* tetragonal Sc$_{4}$AuCu$_{3}$ in P4/mmm: HSEsol conventional cell volume (8 atoms) 139.2 Å³
* monoclinic CaScAl$_{3}$O$_{7}$ in P2$_{1}$: HSE06 volume of the unit cell (24 atoms) 291.6 Å³, volume per atom 12.15 Å³
* Hf4TiC5 in R-3m: PBEsol volume of the conventional unit cell (hexagonal axes) 353.2 Å³, number of formula units Z 3
* monoclinic Sn$_{3}$Ge$_{4}$Si$_{3}$ in Cm: GFN1-xTB (tight binding) unit cell volume (20 atoms) 512.4 Å³
* trigonal Hf$_{2}$ZrS$_{3}$Se$_{3}$ in P3m1: rev-vdW-DF2 conventional cell volume 211.5 Å³, number of formula units Z 1
* trigonal In$_{4}$Al$_{2}$N$_{3}$P$_{3}$ in P3m1: r²SCAN unit-cell volume 222.6 Å³, number of atoms in the cell 12
* tetragonal TlAlF$_{4}$ in P4/mmm: r²SCAN volume of the unit cell 83.94 Å³, number of atoms in the cell 6, volume per atom 13.99 Å³
* hexagonal PbSrIr$_{2}$O$_{6}$ in P$\bar{6}$m2: r²SCAN volume of the unit cell (10 atoms) 136.8 Å³, volume per atom 13.68 Å³
* tetragonal Li$_{3}$Au$_{2}$Ga$_{3}$ in P$\bar{4}$m2: PBEsol unit-cell volume 118.7 Å³, number of atoms in the cell 8, volume per atom 14.84 Å³
* triclinic CdGaAlSTe$_{2}$Se in P1: r²SCAN unit-cell volume (Z = 1) 200.9 Å³, volume per atom 28.70 Å³
* rhombohedral Rb$_{2}$Cu$_{3}$NiF$_{12}$ in R$\bar{3}$m: r²SCAN+U unit cell volume (hexagonal axes, 54 atoms) 776.0 Å³, volume per atom 14.37 Å³
* orthorhombic HfZr$_{3}$O$_{8}$ in Amm2: PET-OMAD-S (machine-learned potential) cell volume V (24 atoms) 264.7 Å³
* cubic Y$_{4}$Bi$_{3}$Sb in Pm$\bar{3}$m: r²SCAN unit-cell volume 249.1 Å³, number of formula units Z 1, volume per atom 31.14 Å³
* Ba3RuN3 in P63/m: r²SCAN unit-cell volume 322.9 Å³, number of formula units Z 2, volume per atom 23.06 Å³
* orthorhombic PbB$_{4}$O$_{7}$ in Pmn2$_{1}$: PBE unit cell volume 211.7 Å³, number of formula units Z 2
* SrAg2Te2 in I4/mmm: PET-MAD-S 1.6+D3(BJ) (machine-learned potential) cell volume V 272.1 Å³, number of atoms in the cell 10
* cubic CuTe$_{2}$ in Pa$\bar{3}$: r²SCAN unit cell volume 292.6 Å³, number of atoms in the cell 12, volume per atom 24.38 Å³
* monoclinic RbTlO in C2/m: r²SCAN+rVV10 cell volume V (12 atoms) 297.7 Å³, volume per atom 24.81 Å³
* geikielite (MgTiO3) in R-3: PBE volume of the unit cell (hexagonal axes, 30 atoms) 316.1 Å³
* orthorhombic UWC$_{2}$ in Pnma: r²SCAN unit cell volume 199.9 Å³, number of atoms in the cell 16, volume per atom 12.50 Å³
* monoclinic TiVO$_{4}$ in C2/m: r²SCAN+U conventional cell volume (24 atoms) 244.6 Å³, volume per atom 10.19 Å³
* FrRbCu2Te2 in C2/m: HSE06 conventional cell volume (12 atoms) 401.4 Å³
* B1 PbS: PBE conventional cell volume 216.0 Å³, number of formula units Z 4
* Ba2MgS3 in P-3m1: r²SCAN cell volume V 163.9 Å³, number of atoms in the cell 6, volume per atom 27.31 Å³
* monoclinic PbGe$_{3}$Te$_{4}$ in Pm: r²SCAN+rVV10 cell volume V (Z = 1) 234.5 Å³
* monoclinic GdTaO$_{4}$ in P2/c: PBEsol unit cell volume (Z = 2) 149.5 Å³
* CdMoTeO6 in P-421m: PBE unit cell volume (18 atoms) 270.5 Å³
* trigonal Pt$_{4}$CoAl$_{3}$ in P3m1: PBEsol cell volume 113.6 Å³, number of formula units Z 1
* GeSe in R-3m: LDA volume of the unit cell (hexagonal axes, Z = 6) 267.4 Å³
* orthorhombic Ca$_{2}$Co$_{4}$B$_{4}$ON in Cmmm: CHGNet 0.3.0 (machine-learned potential) volume of the unit cell (Z = 2) 255.3 Å³, volume per atom 10.64 Å³
* orthorhombic W$_{2}$NiPt$_{3}$ in Pmmn: r²SCAN unit-cell volume (24 atoms) 346.8 Å³
* monoclinic Li$_{3}$AlGeO$_{5}$ in C2/c: r²SCAN unit cell volume (Z = 4) 322.0 Å³, volume per atom 8.050 Å³